Calculated properties

According to r²SCAN, Tl₂PBi (I4̄2d, No. 122) has a unit-cell volume (Z = 4) of 540.0 Å³.
According to r²SCAN, BaGeSi3O9 (P-6c2) has a unit cell volume of 360.9 Å³ and a number of formula units Z of 2.